DFT results

At the r²SCAN+rVV10 level, Cd1 Te2 Zn1 (space group I-42d) shows a C$_{V}$,m at 50 K of 47.2 J/(mol K), a C$_{V}$,m at 100 K of 78.0 J/(mol K), a C$_{V}$,m at 200 K of 93.2 J/(mol K), a C$_{V}$,m at 298 K of 96.8 J/(mol K), a C$_{V}$,m at 600 K of 99.2 J/(mol K) and a C$_{V}$,m at 1000 K of 99.6 J/(mol K).
According to PBEsol+DMFT, a Fe1 N1 Zr3(110) slab (space group Cmcm) (6.2 Å thick layer) has an electronic specific-heat coefficient γ of 17.950 mJ/(mol K²).
According to r2SCAN meta-GGA, Ba1 Mg2 O7 Si2 (space group C2/c) has a C$_{V}$,m at 50 K of 35 J/(mol K), a C$_{V}$,m at 100 K of 83 J/(mol K), a C$_{V}$,m at 200 K of 157 J/(mol K), a C$_{V}$,m at 298 K of 204 J/(mol K), a C$_{V}$,m at 600 K of 265 J/(mol K) and a C$_{V}$,m at 1000 K of 286 J/(mol K).
According to PBEsol+DMFT, CoPdZn2 (space group P4/mmm) has an electronic specific-heat coefficient γ of 7.024 mJ/(mol K²).
According to PBEsol+DMFT, Nb5 Si3 (space group I4/mcm) (under 4 GPa pressure) has an electronic specific-heat coefficient γ of 7.952 mJ/(mol K²).
According to r2SCAN meta-GGA, Cu7P (space group Fm-3m) has an energy above the ground-state hull of 74 meV atom⁻¹, a cohesive energy (E$_{coh}$) of 3.80 eV/atom, an electronic DOS g(E$_{F}$) of 0.26 per eV per atom, a bare Sommerfeld coefficient of 4.96 mJ/(mol K²) and a ρ of 8.52 g/cm³.
At the r2SCAN meta-GGA level, Cu1 Ge2 Mg3 (space group Pnma) shows an energy above the ground-state hull of 95 meV atom⁻¹, a cohesive energy (E$_{coh}$) of 2.98 eV/atom, an electronic DOS g(E$_{F}$) of 0.33 per eV per atom, a bare Sommerfeld coefficient of 4.68 mJ/(mol K²) and a ρ of 4.16 g/cm³.
According to r2SCAN meta-GGA, Mn1 Pr1 Si2 (space group Cmcm) has an energy above the ground-state hull of 0.0 meV atom⁻¹, an electronic DOS g(E$_{F}$) of 0.32 per eV per atom, a bare Sommerfeld coefficient of 2.96 mJ/(mol K²), a ρ of 5.54 g/cm³ and a net magnetic moment excluding 4f moments of 0.00 μB per formula unit.
At the r2SCAN meta-GGA level, C54 TiSi2 (space group Fddd) shows a lattice vibrational entropy at 50 K of 1.2 J/(mol K), a lattice vibrational entropy at 100 K of 9.9 J/(mol K), a lattice vibrational entropy at 200 K of 37.5 J/(mol K), a lattice vibrational entropy at 298 K of 61.2 J/(mol K), a lattice vibrational entropy at 600 K of 109.2 J/(mol K) and a lattice vibrational entropy at 1000 K of 146.4 J/(mol K). Experimentally, it has a standard entropy of 61.086 J/(mol K) (298 K).
At the r2SCAN meta-GGA level, EuCu (space group Pm-3m) shows an energy above the ground-state hull of 77 meV atom⁻¹, a cohesive energy (E$_{coh}$) of 3.08 eV/atom, an electronic DOS g(E$_{F}$) of 1.03 per eV per atom, a bare Sommerfeld coefficient of 4.84 mJ/(mol K²) and a ρ of 7.64 g/cm³.
According to r2SCAN meta-GGA, Mg4 Ni1 Pt3 (space group I4/mmm) has an energy above the ground-state hull of 42 meV atom⁻¹, a cohesive energy (E$_{coh}$) of 4.27 eV/atom, an electronic DOS g(E$_{F}$) of 0.35 per eV per atom, a bare Sommerfeld coefficient of 6.64 mJ/(mol K²), a ρ of 10.22 g/cm³ and a SOC-corrected formation energy of -0.669 eV/atom.
According to r2SCAN meta-GGA, Ru1 Si1 V2 (space group Ama2) has an energy above the ground-state hull of 12 meV atom⁻¹, a cohesive energy (E$_{coh}$) of 5.70 eV/atom, an electronic DOS g(E$_{F}$) of 0.54 per eV per atom, a bare Sommerfeld coefficient of 5.12 mJ/(mol K²) and a ρ of 7.53 g/cm³.
According to PBEsol+DMFT, Al4 Co2 Cu3 (space group Pmmm) has an electronic specific-heat coefficient γ of 89.676 mJ/(mol K²).
At the r2SCAN meta-GGA level, Fe3 Rh2 (space group I4/mmm) shows an energy above the ground-state hull of 12 meV atom⁻¹, a cohesive energy (E$_{coh}$) of 5.18 eV/atom, an electronic DOS g(E$_{F}$) of 0.71 per eV per atom, a bare Sommerfeld coefficient of 8.30 mJ/(mol K²) and a ρ of 9.48 g/cm³.
At the r2SCAN meta-GGA level, SrIr2Sb2 (space group P4/nmm) shows an energy above the ground-state hull of 24 meV atom⁻¹, a cohesive energy (E$_{coh}$) of 4.81 eV/atom, an electronic DOS g(E$_{F}$) of 0.42 per eV per atom, a bare Sommerfeld coefficient of 4.95 mJ/(mol K²), a ρ of 10.74 g/cm³ and a SOC-corrected formation energy of -0.562 eV/atom.
According to r2SCAN meta-GGA, Ca1 F6 Rh1 (space group P312) has a C$_{V}$,m at 50 K of 39.2 J/(mol K), a C$_{V}$,m at 100 K of 86.4 J/(mol K), a C$_{V}$,m at 200 K of 142.4 J/(mol K), a C$_{V}$,m at 298 K of 167.2 J/(mol K), a C$_{V}$,m at 600 K of 190.4 J/(mol K) and a C$_{V}$,m at 1000 K of 196.0 J/(mol K).
At the r2SCAN meta-GGA level, Ni3 Si4 Th2 Zn1 (space group P-4m2) shows an energy above the ground-state hull of 0.0 meV atom⁻¹, a cohesive energy (E$_{coh}$) of 5.39 eV/atom, an electronic DOS g(E$_{F}$) of 0.29 per eV per atom, a bare Sommerfeld coefficient of 6.8 mJ/(mol K²), a ρ of 8.46 g/cm³ and a SOC-corrected formation energy of -0.792 eV/atom.
According to r²SCAN+rVV10, amorphous Ta$_{2}$O$_{5}$-HfO$_{2}$ (molar ratio 55:45) (remark: a learned potential made the glass) has a vibrational entropy at 300 K of 2.44 k_B per atom and an energy of zero-point motion of 70.9 meV atom⁻¹.
According to r2SCAN meta-GGA, Ti2TaMo (space group F-43m) has an energy above the ground-state hull of 56 meV atom⁻¹, a cohesive energy (E$_{coh}$) of 5.78 eV/atom, an electronic DOS g(E$_{F}$) of 0.99 per eV per atom, a bare Sommerfeld coefficient of 9.32 mJ/(mol K²), a ρ of 9.18 g/cm³ and a SOC-corrected formation energy of -0.045 eV/atom.
According to r²SCAN+rVV10, Cd4 S3 Se1 (space group R3m) has a lattice vibrational entropy at 50 K of 57.6 J/(mol K), a lattice vibrational entropy at 100 K of 126.4 J/(mol K), a lattice vibrational entropy at 200 K of 232.8 J/(mol K), a lattice vibrational entropy at 298 K of 304.8 J/(mol K), a lattice vibrational entropy at 600 K of 439.2 J/(mol K) and a lattice vibrational entropy at 1000 K of 540.0 J/(mol K).
At the r2SCAN meta-GGA level, CoRuIr6 (space group P4/mmm) shows an energy above the ground-state hull of 9 meV atom⁻¹, a cohesive energy (E$_{coh}$) of 6.74 eV/atom, an electronic DOS g(E$_{F}$) of 0.75 per eV per atom, a bare Sommerfeld coefficient of 14.16 mJ/(mol K²), a ρ of 19.77 g/cm³ and a SOC-corrected formation energy of -0.030 eV/atom.
According to r2SCAN meta-GGA, Bi2 Ca1 P2 Pt7 (space group I4/mmm) has an energy above the ground-state hull of 43 meV atom⁻¹, a cohesive energy (E$_{coh}$) of 5.01 eV/atom, an electronic DOS g(E$_{F}$) of 0.44 per eV per atom, a bare Sommerfeld coefficient of 12.4 mJ/(mol K²), a ρ of 13.42 g/cm³ and a SOC-corrected formation energy of -0.520 eV/atom.
According to r2SCAN meta-GGA, Ga2 Pd1 Rh3 (space group Pmc2$_{1}$) has an energy above the ground-state hull of 10 meV atom⁻¹, a cohesive energy (E$_{coh}$) of 4.87 eV/atom, an electronic DOS g(E$_{F}$) of 0.65 per eV per atom, a bare Sommerfeld coefficient of 9.18 mJ/(mol K²) and a ρ of 11.02 g/cm³.
At the PBEsol+DMFT level, Ga1 Ir1 Ru1 Zn1 (space group F-43m) shows an electronic specific-heat coefficient γ of 11.160 mJ/(mol K²).
According to r2SCAN meta-GGA, Hf1 Si1 W1 (space group Pnma) has an energy above the ground-state hull of 0.0 meV atom⁻¹, a cohesive energy (E$_{coh}$) of 6.99 eV/atom, an electronic DOS g(E$_{F}$) of 0.36 per eV per atom, a bare Sommerfeld coefficient of 2.52 mJ/(mol K²), a ρ of 13.15 g/cm³ and a SOC-corrected formation energy of -0.655 eV/atom.
According to r²SCAN+U, F6 In1 Ni1 (space group P-1) has a lattice vibrational entropy at 50 K of 14.4 J/(mol K), a lattice vibrational entropy at 100 K of 49.6 J/(mol K), a lattice vibrational entropy at 200 K of 124.8 J/(mol K), a lattice vibrational entropy at 298 K of 185.6 J/(mol K), a lattice vibrational entropy at 600 K of 311.2 J/(mol K) and a lattice vibrational entropy at 1000 K of 409.6 J/(mol K).
According to r2SCAN meta-GGA, Ca4 Fe3 H22 Mg4 (space group P-43m) has a C$_{V}$,m at 50 K of 53 J/(mol K), a C$_{V}$,m at 100 K of 158 J/(mol K), a C$_{V}$,m at 200 K of 287 J/(mol K), a C$_{V}$,m at 298 K of 380 J/(mol K), a C$_{V}$,m at 600 K of 587 J/(mol K) and a C$_{V}$,m at 1000 K of 710 J/(mol K).
At the r²SCAN+rVV10, harmonic level, AgCo2Se4 (space group C2/m) shows a r2SCAN ratio of the top to the bottom of the first phonon gap (1 if gapless) of 1.09, a phonon zero-point energy computed with the r2SCAN functional of 33.3 meV atom⁻¹ and a vibrational entropy S$_{vib}$ at 298 K (r2SCAN) of 228.9 J/(mol K).
According to r2SCAN meta-GGA, Ca2 O4 Pb1 (space group Pbam) has a C$_{V}$,m at 50 K of 20.3 J/(mol K), a C$_{V}$,m at 100 K of 60.9 J/(mol K), a C$_{V}$,m at 200 K of 119.0 J/(mol K), a C$_{V}$,m at 298 K of 144.2 J/(mol K), a C$_{V}$,m at 600 K of 165.9 J/(mol K) and a C$_{V}$,m at 1000 K of 171.5 J/(mol K).
According to PBEsol+DMFT, V2InC (space group P63/mmc) has an electronic specific-heat coefficient γ of 6.984 mJ/(mol K²).
At the r2SCAN meta-GGA level, Zn-doped Cu$_{3}$Al (Zn on 4/18 Cu sites) shows a ΔV/V on formation from the elements of -4.50 %, a formation enthalpy of -0.1889 eV/atom and a decomposition energy (compound minus competing phases) of 0.0134 eV/atom.
At the r2SCAN meta-GGA level, chalcopyrite MgGeAs$_{2}$ shows a direction-averaged CLTE at 300 K of 4.940 ×10⁻⁶ K⁻¹, a Grüneisen parameter at 300 K of 0.573, a Cp (300 K) of 92.12 J/(mol K) and an absolute entropy at 298.15 K of 127.64 J/(mol K).